According to r2SCAN, monoclinic YInF₄ (space group C2/c, monoclinic) has a cell volume V of 442.1 Å³ and a number of formula units Z of 4.

At the PBE level, monoclinic ordered Hf₀.₅Ti₀.₅S₂ (space group Pc, monoclinic) shows a cell volume V (12 atoms) of 232.4 Å³.

At the r2SCAN+D4 level, LuO(OH)·H2O (space group P21) shows a cell volume V of 150.2 Å³, a number of atoms in the cell of 14 and a volume per atom of 10.73 Å³.

At the HSE06 level, rhombohedral Co₃IrGeSi₃ (space group R3, rhombohedral) shows a cell volume V (hexagonal axes) of 275.8 Å³ and a number of atoms in the cell of 24.

At the TM level, MnSTe (space group F-43m) (remark: doubtful: the cell isn't fully relaxed) shows a cell volume V (Z = 16) of 888.9 Å³ and a volume per atom of 18.52 Å³.

At the PET-MAD-S 1.6+D3(BJ) (machine-learned potential) level, α-cristobalite germanium dioxide (space group P4₁2₁2, tetragonal) shows a cell volume V of 170.1 Å³ and a number of atoms in the cell of 12.

At the PBEsol level, chalcopyrite zinc tin arsenide shows a cell volume V (Z = 4) of 401.3 Å³ and a volume per atom of 25.08 Å³.

According to PET-OMat-S (machine-learned potential), ScPb2VO6 (space group P4/mmm) has a cell volume V (10 atoms) of 130.1 Å³ and a volume per atom of 13.01 Å³.

At the rSCAN level, tetragonal ordered Sc₀.₅Al₀.₅N (space group P4/mmm, tetragonal) shows a cell volume V (4 atoms) of 40.01 Å³.

At the r2SCAN+D3(BJ) level, trigonal CdSnF₆ (space group P312, trigonal) shows a cell volume V (Z = 1) of 114.9 Å³.

According to PET-OMat-S (machine-learned potential), orthorhombic ZrZn (space group Pnma, orthorhombic) has a cell volume V of 150.9 Å³ and a number of atoms in the cell of 8.

According to rev-vdW-DF2, Li2ZnCdAs2 (space group P-4m2) has a cell volume V of 117.1 Å³ and a number of formula units Z of 1.

According to PBEsol, hexagonal Ni₂AuIn (space group P6mm, hexagonal) has a cell volume V of 190.3 Å³ and a number of formula units Z of 3.

According to r2SCAN, Nb4As3P (space group Cm) has a cell volume V (16 atoms) of 274.8 Å³ and a volume per atom of 17.17 Å³.

According to r2SCAN, orthorhombic MgMnB₂₄C₄ (space group Imm2, orthorhombic) has a cell volume V (Z = 2) of 435.0 Å³.

At the PET-MAD-S 1.6 (machine-learned potential) level, monoclinic ordered Mg₀.₅Cd₀.₂₅Zn₀.₂₅S (space group Cm, monoclinic) shows a cell volume V of 360.5 Å³ and a number of atoms in the cell of 16.